Calculations on a-Zn24.4Al11.5In5.8Si2.7O55.7 with r²SCAN+rVV10 (remark: a learned potential made the glass) yield a vibrational entropy at 300 K of 2.41 k_B per atom and a phonon zero-point energy of 71.0 meV/atom.
With DFT-r2SCAN, we obtain for a-Ni5WB4 (remark: a learned potential made the glass) a vibrational entropy at 300 K of 2.65 k_B per atom and a phonon zero-point energy of 60.5 meV/atom.
Calculations on amorphous boron-nitrogen (74 at.% B and 26 at.% N, 2.911 g/cc) with r²SCAN+rVV10 (remark: a learned potential made the glass) yield a vibrational entropy at 300 K of 0.712 k_B per atom and a phonon zero-point energy of 137 meV/atom.
With r²SCAN+rVV10, we obtain for amorphous germanium-arsenic-selenium-sulfur (27 at.% Ge, 23 at.% As, 44 at.% Se and 6 at.% S) (remark: a learned potential made the glass) a vibrational entropy at 300 K of 4.63 k_B per atom and a phonon zero-point energy of 29.5 meV/atom.
With r²SCAN+rVV10, we obtain for a-Hf23.8Si14.6O30.8N30.8 (remark: a learned potential made the glass) a vibrational entropy at 300 K of 2.10 k_B per atom and a phonon zero-point energy of 83.0 meV/atom.
Calculations on amorphous germanium-silicon-tellurium-sulfur (5 at.% Ge, 15 at.% Si, 45 at.% Te and 35 at.% S) with r²SCAN+rVV10 (remark: a learned potential made the glass; the alloy has partly unmixed) yield a vibrational entropy at 300 K of 4.62 k_B per atom and a phonon zero-point energy of 36.2 meV/atom.
Calculations on a-Si37.4Al3.7O15.9N43 with r²SCAN+rVV10 (remark: a learned potential made the glass) yield a vibrational entropy at 300 K of 1.29 k_B per atom and a phonon zero-point energy of 109 meV/atom.
Calculations on a-Si27.8Al3.9Zn3.5O64.9 with r²SCAN+rVV10 (remark: a learned potential made the glass; the cells have voids) yield a vibrational entropy at 300 K of 1.79 k_B per atom and a phonon zero-point energy of 100 meV/atom.
Calculations on amorphous In88Si6Zn6 oxide with r²SCAN+rVV10 (remark: a learned potential made the glass) yield a vibrational entropy at 300 K of 2.65 k_B per atom and a phonon zero-point energy of 62.7 meV/atom.
With r²SCAN+rVV10, we obtain for a-BN:H (67 at.% B, 9 at.% N and 24 at.% H, 1.426 g/cc) (remark: a learned potential made the glass) a vibrational entropy at 300 K of 0.824 k_B per atom and a phonon zero-point energy of 160 meV/atom.
With r²SCAN+rVV10, we obtain for amorphous Si81Ca19 oxynitride with 38% N (remark: a learned potential made the glass; the cells have voids) a vibrational entropy at 300 K of 1.64 k_B per atom and a phonon zero-point energy of 100 meV/atom.
With r²SCAN+rVV10, we obtain for a-Si21.7B10Al3.9O64.3 (remark: a learned potential made the glass; the cells have voids) a vibrational entropy at 300 K of 1.67 k_B per atom and a phonon zero-point energy of 110 meV/atom.